Simulation summary

r²SCAN predicts that a (10-10)-oriented surface of NiCoAsO6 [P-31c, No. 163] (terminated by CoO2 (out of CoAsO4) over AsO2 (out of CoAsO4) and Ni2O4) has a WF of 6.47 eV.